| formula | symmetry | method | result |
|---|---|---|---|
| triclinic CsTlSb | P-1, #2 | r²SCAN+rVV10 | electrons per atom (filled shells, Cs 5p) 5.9; band centre from the Fermi level (filled shells, Cs 5p) -10.03 eV; electrons per atom (filled shells, Tl 6s) 1.8; band centre from the Fermi level (filled shells, Tl 6s) -5.86 eV; electrons per atom (filled shells, Tl 6p) 1.6; electrons per atom (filled shells, Sb 5s) 1.7 |
| C14H14N2O6Sn | C2/c | r²SCAN+rVV10 | electrons per atom (filled shells, Sn 5p) 1.4; band centre from the valence band top (filled shells, Sn 5p) -4.18 eV; electrons per atom (filled shells, C 2p) 2.7; band centre from the valence band top (filled shells, C 2p) -4.73 eV; electrons per atom (filled shells, O 2p) 4.7; band centre from the valence band top (filled shells, O 2p) -3.68 eV |
| NdSb2 | Cmce | r²SCAN+rVV10 | electrons per atom (filled shells, Nd 5d) 2.2; band centre from the Fermi level (filled shells, Nd 5d) -2.27 eV; electrons per atom (filled shells, Sb 5s) 1.6; band centre from the Fermi level (filled shells, Sb 5s) -9.04 eV; electrons per atom (filled shells, Sb 5p) 3.4; band centre from the Fermi level (filled shells, Sb 5p) -2.38 eV |
| tetragonal Y<sub>2</sub>TiPt<sub>3</sub>Ge<sub>4</sub> | P-4m2, #115 | DFT (r2SCAN) | electrons per atom (filled shells, Y 4d) 2.0; band centre from the Fermi level (filled shells, Y 4d) -2.82 eV; electrons per atom (filled shells, Ti 3d) 2.9; band centre from the Fermi level (filled shells, Ti 3d) -1.81 eV; electrons per atom (filled shells, Pt 5d) 8.9; band centre from the Fermi level (filled shells, Pt 5d) -4.15 eV |
| monoclinic FeInCr<sub>2</sub>O<sub>8</sub> | C2/m, #12 | r²SCAN+U | electrons per atom (filled shells, Fe 3d) 5.7; band centre from the valence band top (filled shells, Fe 3d) -6.63 eV; electrons per atom (filled shells, In 5s) 0.5; band centre from the valence band top (filled shells, In 5s) -7.07 eV; electrons per atom (filled shells, In 5p) 0.6; band centre from the valence band top (filled shells, In 5p) -5.64 eV |
| triclinic MnGeO | P1, #1 | DFT (r2SCAN) | electrons per atom (filled shells, Mn 3d) 5.3; band centre from the Fermi level (filled shells, Mn 3d) -3.44 eV; electrons per atom (filled shells, Ge 4s) 1.5; band centre from the Fermi level (filled shells, Ge 4s) -8.06 eV; electrons per atom (filled shells, Ge 4p) 2.5; band centre from the Fermi level (filled shells, Ge 4p) -3.60 eV |
| monoclinic AgInSn | Cm, #8 | DFT (r2SCAN) | electrons per atom (filled shells, Sn 5s) 1.6; band centre from the Fermi level (filled shells, Sn 5s) -6.91 eV; electrons per atom (filled shells, Sn 5p) 2.6; band centre from the Fermi level (filled shells, Sn 5p) -3.04 eV |
| monoclinic C<sub>11</sub>H<sub>15</sub>Cl<sub>2</sub>NO<sub>2</sub> | P2<sub>1</sub>, #4 | r²SCAN+rVV10 | electrons per atom (filled shells, C 2p) 2.8; band centre from the valence band top (filled shells, C 2p) -4.51 eV; electrons per atom (filled shells, H 1s) 0.6; band centre from the valence band top (filled shells, H 1s) -5.38 eV; electrons per atom (filled shells, O 2p) 4.7; band centre from the valence band top (filled shells, O 2p) -3.73 eV |
| monoclinic Sc<sub>8</sub>CoPd<sub>2</sub> | C2/m, #12 | DFT (r2SCAN) | electrons per atom (filled shells, Sc 3d) 1.9; band centre from the Fermi level (filled shells, Sc 3d) -1.32 eV; electrons per atom (filled shells, Co 3d) 7.9; band centre from the Fermi level (filled shells, Co 3d) -2.01 eV; electrons per atom (filled shells, Pd 4d) 9.2; band centre from the Fermi level (filled shells, Pd 4d) -3.64 eV |
| A-site-ordered perovskite GdCu<sub>3</sub>Mn<sub>4</sub>O<sub>12</sub> | - | r²SCAN+U | electrons per atom (filled shells, Gd 5d) 1.1; band centre from the Fermi level (filled shells, Gd 5d) -4.36 eV; electrons per atom (filled shells, Gd 4f) 7.1; band centre from the Fermi level (filled shells, Gd 4f) -3.79 eV; electrons per atom (filled shells, Cu 3d) 9.2; band centre from the Fermi level (filled shells, Cu 3d) -4.25 eV |
| Li4SnIrO6 | C2 | DFT (r2SCAN) | electrons per atom (filled shells, Sn 5s) 0.7; band centre from the valence band top (filled shells, Sn 5s) -7.48 eV; electrons per atom (filled shells, Sn 5p) 0.9; band centre from the valence band top (filled shells, Sn 5p) -5.61 eV; electrons per atom (filled shells, Ir 5d) 6.7; band centre from the valence band top (filled shells, Ir 5d) -3.39 eV |
| monoclinic IrP<sub>4</sub> | P2<sub>1</sub>/c, #14 | DFT (r2SCAN) | electrons per atom (filled shells, Ir 5d) 7.9; band centre from the Fermi level (filled shells, Ir 5d) -4.26 eV; electrons per atom (filled shells, P 3p) 3.4; band centre from the Fermi level (filled shells, P 3p) -5.72 eV |